{"compound": "TlCuCoCl4 (thallium copper cobalt chloride)", "space_group": "I-4, No. 82", "method": "r2SCAN+U+rVV10", "mean spins with what they induce (Co) [μB]": 3}
{"compound": "Nb-Co-Pt compound Nb2CoPt", "space_group": "P4/mmm, No. 123", "method": "DFT-r2SCAN", "mean spins with what they induce (Co) [μB]": 0.96}
{"compound": "Sr3Mn2IrO9 (strontium manganese iridium oxide)", "space_group": "P-3m1, No. 164", "method": "DFT-r2SCAN", "mean spins with what they induce (Mn) [μB]": 2.5}
{"compound": "CsCoMnCl6 (cesium cobalt manganese chloride)", "space_group": "C2, No. 5", "method": "r2SCAN+U+rVV10", "mean spins with what they induce (Co) [μB]": 3, "mean spins with what they induce (Mn) [μB]": 4}
{"compound": "Mg3FeO4 (magnesium iron oxide)", "space_group": "C2/m, No. 12", "method": "r2SCAN+U", "mean spins with what they induce (Fe) [μB]": 4}
{"compound": "AcMnPtO6 (actinium manganese platinum oxide)", "space_group": "P312, No. 149", "method": "DFT-r2SCAN", "mean spins with what they induce (Mn) [μB]": 1.99}
{"compound": "MgNiO6Te2", "space_group": "C2/c, No. 15", "method": "r2SCAN+U", "mean spins with what they induce (Ni) [μB]": 2}
{"compound": "Hf-Mn-Sn compound Hf6MnSn2", "space_group": "P-62m, No. 189", "method": "DFT-r2SCAN", "mean spins with what they induce (Mn) [μB]": 2.7}
{"compound": "La-Mn-Fe compound La2MnFe2", "space_group": "C2/m, No. 12", "method": "DFT-r2SCAN", "mean spins with what they induce (Mn) [μB]": 3.42, "mean spins with what they induce (Fe) [μB]": 2.08}
{"compound": "CaEuTi2N4 (calcium europium titanium nitride)", "space_group": "Pmm2, No. 25", "method": "r2SCAN+U", "mean spins with what they induce (Eu) [μB]": 6.99}
{"compound": "Ti3Mn4P4 (titanium manganese phosphide)", "space_group": "Immm, No. 71", "method": "DFT-r2SCAN", "mean spins with what they induce (Mn) [μB]": 2.01}
{"compound": "GdAg3Br6", "space_group": "C2", "method": "r2SCAN+rVV10", "mean spins with what they induce (Gd) [μB]": 7}